First-principles data

| Crystal | Symmetry | Functional | Formation enthalpy [eV per atom] |
|---|---|---|---|
| La3YSe6 | #14 | r2SCAN+rVV10 | -2.25 |